Crystal; Space group; Theory; Remark; Formation energy [eV/atom]
Na3In2GaO6; C2/m; DFT-LDA; doubtful: it includes the strain energy of another functional's geometry; -1.95